ordered Sr0.75Ca0.25O (Cmmm), mobile electrons by r2SCAN+SOC -> thermopower at 300 K for a doping level of 1e+18 cm⁻³ -500 μV K⁻¹, thermopower at 300 K for a doping level of 1e+19 cm⁻³ -308 μV K⁻¹, thermopower at 300 K for a doping level of 1e+20 cm⁻³ -141 μV K⁻¹, thermopower at 300 K for a doping level of 1e+21 cm⁻³ -38 μV K⁻¹
non-crystalline Se0.73Sn0.15Ge0.12 by r2SCAN+rVV10 (remark: a learned potential made the glass) -> dens. 4.568 g/cm³, Young's modulus 16.929 GPa, average coordination number Z 2.563, mean bond length ⟨d⟩ 2.469 Å, formation energy per atom (E_form) -0.188 eV atom⁻¹
ZnFeO2 (Pmmm) by DFT-PBEsol -> crystallographic density D_x 6.576 g/cm³, average nearest-neighbour interatomic distance 2.132 Å, lattice parameter along the a axis 2.914 Å, unit cell dimension b 3.114 Å, lattice constant c 4.264 Å, Fe-site bond length averaged over the 6 nearest neighbours 2.132 Å
PdAg2 (I4/mmm), (001) surface, 5.9 Å film by SCAN+rVV10 -> surface energy σ 1.28 J m⁻²
CaBiInBr6 (P-31c) by r2SCAN+rVV10 -> calcium electric field gradient (V_zz) 0.138 ×10²¹ V/m², quadrupole asymmetry parameter for calcium 0.00, absolute value of the nuclear quadrupole coupling constant of calcium 0.136 MHz, highest NQR transition frequency for Ca 0.029 MHz, bismuth electric field gradient (V_zz) 0.96 ×10²¹ V/m², quadrupole asymmetry parameter for bismuth 0.00
CsPbAs (R3m) by DFT-r2SCAN -> orientationally averaged effective hole mass (harmonic average) 0.400 m0
RuI2Cl (Amm2) by r2SCAN+rVV10 -> absolute value of the nuclear quadrupole coupling constant of chlorine 40.0 MHz, highest NQR transition frequency for Cl 20.0 MHz
Y4Rh2Ir (R-3m) by DFT-r2SCAN -> calculated VBM–CBM gap 0.00 eV
NpTeO6 (R-3) by DFT-r2SCAN -> tellurium electric field gradient (V_zz) -0.76 ×10²¹ V/m², quadrupole asymmetry parameter for tellurium 0.00, oxygen electric field gradient (V_zz) 11.7 ×10²¹ V/m², quadrupole asymmetry parameter for oxygen 0.17, absolute value of the nuclear quadrupole coupling constant of oxygen 7.26 MHz, highest NQR transition frequency for O 2.17 MHz
Hg2Mn3Se4Te (Imm2) by MACE-MPA-0 (machine-learned potential) -> compression modulus 40 GPa
Sr3CaPd (C2/m) by DFT-r2SCAN -> T_lum (film thickness 10 nm) 59 %, width of the hyperbolic region 0.00 eV, average interband contribution to Im(ε) in the 800–2500 nm range 30
Ca2Pd4Ga3Ge (P-4m2) by DFT-r2SCAN -> width of the hyperbolic region 0.00 eV, average interband contribution to Im(ε) in the 800–2500 nm range 45
Y2Si2O7 (P2_1/m), vacancy on the Si sublattice (V_Si), Wyckoff position 2e at (0.15, 0.25, 0.57) by r2SCAN with HSE06 band edges -> photoluminescence linewidth at 300 K for recombination of a valence-band hole with the defect in charge state -4 0.61 eV
SbAsSe3 (P2_1/m) by r2SCAN+rVV10 -> single-crystal elastic constant C11 45.5 GPa, single-crystal elastic constant C12 12.4 GPa, single-crystal elastic constant C13 13.1 GPa, single-crystal elastic constant C22 45.2 GPa, single-crystal elastic constant C23 7.4 GPa, single-crystal elastic constant C33 67.0 GPa
AlVO4 (P-1), at 300 K by DFT-r2SCAN -> force from third-order IFCs as % of that from second-order IFCs at classical thermal displacements 13, four-phonon percentage of the total scattering rate of heat-carrying phonons 7, coherences' conductivity κ_C as a percentage of total lattice thermal conductivity 8
Sr2Ni(SeO3)3(010) slab (P-1), outermost layer O, subsurface SrSe, from the bulk band edges by r2SCAN+U -> conduction band minimum below the vacuum level 1.76 eV
Na4SrBi2 (Fd-3m) by G0W0@r2SCAN (with r2SCAN's spin-orbit coupling added) -> calculated smallest direct gap from G0W0 with spin-orbit coupling 0.79 eV, calculated difference between the direct and fundamental band gaps (G0W0+SOC) 0.00 eV
SrMgAlSn2 (I-4m2), neutral N interstitial (N_i), simulation box of 45 atoms by DFT-PBEsol -> density of states within about 0.4 eV of the Fermi energy 0.374 states/eV per atom
Sr4Mg4GaSiSn2 (Pm) by r2SCAN+rVV10 (remark: doubtful) -> Sr2Mg2SiSn–Sr2Mg2GaSn mixing energy (P21/m endmembers as reference) -1.845 meV/atom
Rb2PuF7 (C2/c) by r2SCAN+U -> volume per atom 16.2 Å³ per atom
NiPdAlF6 (C2/c) by r2SCAN+U -> shear modulus G 18.8 GPa, Young's modulus 51.0 GPa, Poisson's ratio ν 0.36, crystallographic density D_x 4.39 g/cm³, hydrostatic bulk modulus 52.8 GPa, A^U 1.3
LaRh2Si2 (I4/mmm) by DFT-r2SCAN (remark: metallic, and in good metals electrons carry most of the heat) -> electronic thermal conductivity from the Wiedemann–Franz law at 300 K 31 W/m-K, bulk modulus divided by modulus of rigidity 1.58, compressional wave velocity 5.65 km s⁻¹, transverse sound velocity 3.31 km s⁻¹, mean sound velocity v_m 3.67 km s⁻¹, Debye temperature 420 K, κ_min 1.0 W/m-K [experiment: Debye temperature = 330 K]
K3PaPu2Se6 (C2/m) by r2SCAN+rVV10 -> magnetization 0.39 T, electron spin polarisation at ε_F 100 %
Sr2RhF7 (P2_1/c), 300 K by DFT-r2SCAN -> ω at 50% κ_ph accumulation (100 nm grains) 44 1/cm, ω at 90% κ_ph accumulation (100 nm grains) 149 1/cm
Ti4FeRu5 (P4/mmm) by DFT-r2SCAN -> shear modulus G 115 GPa, Young's modulus 296 GPa, Poisson's ratio ν 0.28, crystallographic density D_x 8.80 g/cm³, hydrostatic bulk modulus 229 GPa, A^U 0.21
Hf3Co2Zn3 (P-62m) by DFT-r2SCAN -> T_MFA 348 K, highest magnon speed 78 km s⁻¹
BiGaS3 (P2_1/m) by r2SCAN0 -> calculated VBM–CBM gap 3.06 eV
Hf4GaN2 (P63/mmc) by DFT-r2SCAN -> ΔH_f -1.24 eV atom⁻¹
ordered Cd0.75Zn0.25S (P-43m) by r2SCAN+rVV10 -> volume per atom 23.5 Å³ per atom
Pd14ZnAl (P4/mmm) by DFT-r2SCAN -> average interband contribution to Im(ε) in the 800–2500 nm range 52
Ba2Ag2TeSF2 (P4mm) by r2SCAN+SOC -> SOC-induced valence-band spin splitting 0.00 meV, valence-band linear Rashba/Dresselhaus spin-splitting coefficient 0.10 eV Å, energy separation of the spin-split conduction bands 0.00 meV, SOC-induced spin-splitting parameter α (conduction band) 0.13 eV Å
KAgRe2O8 (C2/m) by DFT-r2SCAN -> effective mass of electrons along the crystallographic b axis 2.5 m0, m_e* at 16° from a 3.6 m0, effective mass of electrons at an angle of 16° to the normal of the ab plane 5.7 m0